Formula & Symmetry & System & Functional & Remark & Mean electron mass [m_e] \\
\hline
Y2ScGaN4 & R-3m & - & GGA-PBEsol & - & 0.30 \\
ordered Mg0.5Zn0.5O & P4/mmm & biaxially strained by -1.2% in the (001) plane & AM05 & - & 0.24 \\
CdCN2 & R-3m & - & BLYP & doubtful & 0.80 \\
SrGaSiH & P3m1 & +2% biaxial strain in the (0001) plane, other dimensions held & GGA-PBE & - & 0.26 \\
BN & Fmm2 & - & rev-vdW-DF2 & - & 0.48 \\
Ga2Se3 & R3m & - & r2SCAN+rVV10 & - & 0.34 \\
GeSi3 & P3m1 & - & WC & doubtful & 0.26 \\
CaCd2P2 & P-3m1 & - & GGA-PBEsol & - & 0.11 \\
LaOCl & P4/nmm & at 4.5 GPa & PBEsol+D3 & - & 0.60 \\
B1 SrS & - & - & LDA (VWN) & - & 0.40 \\
SrSe & Fm-3m & lattice parameters set to BaSe values & rSCAN & - & 0.23 \\
Sc2GaN3 & I4/mmm & [001] axis strained uniaxially by -3% & GGA-PBEsol & - & 0.25 \\
Bi12SnO20 & I23 & - & r2SCAN meta-GGA & - & 0.72 \\
Ga3Ge4P3 & Imm2 & - & r2SCAN meta-GGA & - & 0.21 \\
γ-TeO2 & - & - & r2SCAN meta-GGA & - & 0.72 \\
ZnSiO3 & R32 & -1% biaxial strain in the (0001) plane & GGA-PBE & - & 0.31 \\
RbCr5Te6Se2 & C2/m & - & r2SCAN meta-GGA & - & 1.69 \\
cubic BAs & - & biaxially strained by +3% in the (001) plane & LDA (VWN) & - & 0.31 \\
LiZnP & F-43m & - & PBEsol+D3(BJ) & - & 0.31 \\
AlH3 & R-3c & under an applied pressure of 5 GPa & GGA-PBE & - & 0.33 \\
Tl2PbHfSe4 & C2/c & - & r2SCAN+rVV10 & - & 0.31 \\
NaPbAs & P63mc & - & r2SCAN meta-GGA & - & 0.25 \\
MoSSe & - & atomically thin sheet & DFT-LDA & - & 0.49 \\
antifluorite Rb2S & Fm-3m & at 6 GPa & r2SCAN+rVV10 & - & 0.35 \\